Computed values

1. KCrF3 (potassium chromium trifluoride) (C2/m), (001)-plane biaxial strain: -0.8%: DFT (PBE) largest F–ligand distance in the first coordination shell 2.021 Å, strain perpendicular to the (001) plane 0.927 %